Simulation summary

Crystal	Symmetry	Theory	Result
CaMgSiO4 olivine	-	optB86b-vdW	volume of the unit cell 342.2 Å³; number of formula units Z 4
In11HfSn4O24	C2	r2SCAN+rVV10	volume of the unit cell 1068 Å³; number of atoms in the cell 80
ζ-Mn2N	-	r2SCAN	volume of the unit cell (12 atoms) 133.1 Å³
AgGa2AsS2	P-4m2, tetragonal	HSEsol	volume of the unit cell 257.6 Å³; number of atoms in the cell 12; volume per atom 21.47 Å³
Mg3SnGe2Si2N8	P1, triclinic	r2SCAN	volume of the unit cell 189.5 Å³; number of formula units Z 1
lead cadmium iodide Pb2CdI6	P-31m, trigonal	SCAN+rVV10	volume of the unit cell 365.9 Å³; number of atoms in the cell 9
Cs2SnP2	Ibam	r2SCAN+SOC	volume of the unit cell (Z = 4) 754.7 Å³
intermetallic VPt3	Pm-3m, cubic	r2SCAN+rVV10	volume of the unit cell (4 atoms) 58.97 Å³